Simulation summary

- 8H-SiC in P63mc, (21-30) surface: DFT (r2SCAN) surface energy per unit area 3.4 J/m²; vs observed: SiC (phase not stated): mean surface energy 2.8 J/m² (ceramic)
- Al4 As1 Ga1 Sb4(010) in #44, 10.7 Å film: r2SCAN+rVV10 surface energy per unit area 0.8 J/m²